Computed values

compound	space group	method	result
Al4PAs2Sb	I-42m	HSE06	unit-cell volume (16 atoms) 379.5 Å³
La3PtSi3	Imm2	r2SCAN+rVV10	volume of the conventional unit cell 339.2 Å³; number of formula units Z 2
TlBi	P4/mmm, No. 123	r2SCAN-L	cell volume V 65.11 Å³; number of atoms in the cell 2; volume per atom 32.55 Å³
Hf3BN	R3m	MACE-MPA-0 (machine-learned potential)	cell volume V (hexagonal axes) 226.8 Å³; number of formula units Z 3; volume per atom 15.12 Å³
MnInO2(BO3)	P4bm, No. 100	r2SCAN+U	conventional cell volume (Z = 2) 181.6 Å³; volume per atom 11.35 Å³
Co2As2O5	Pccn, No. 56	r2SCAN+U	volume of the unit cell (36 atoms) 432.0 Å³
HfN	P63/mmc	PET-MAD-S 1.6 (machine-learned potential)	cell volume V (Z = 2) 45.99 Å³; volume per atom 11.50 Å³
Ru3NiCuAl3	Amm2	PBEsol	unit cell volume (Z = 2) 204.2 Å³
Mn5Co6Al	Cmmm, No. 65	r2SCAN	cell volume (Z = 2) 273.8 Å³
Cd2MgZn3Se6	P1, No. 1	PBEsol	cell volume V 297.2 Å³; number of atoms in the cell 12; volume per atom 24.76 Å³
Sr2Ga3Si4	P2_1/m, No. 11	r2SCAN	volume of the conventional unit cell (Z = 4) 819.0 Å³
Sr2Cd17	R-3m, No. 166	r2SCAN	unit cell volume (hexagonal axes) 1332 Å³; number of atoms in the cell 57; volume per atom 23.36 Å³
ScNb2O6	P21/c	r2SCAN	conventional cell volume 213.8 Å³; number of formula units Z 2
Ti2Zn2In	Cmmm, No. 65	r2SCAN+rVV10	unit cell volume 163.0 Å³; number of atoms in the cell 10
zinc-blende ZnS	F-43m, No. 216	HSE06	unit cell volume 159.7 Å³; number of formula units Z 4
CaGa	Cmcm, No. 63	PET-OMAD-S (machine-learned potential)	volume of the conventional unit cell (8 atoms) 200.1 Å³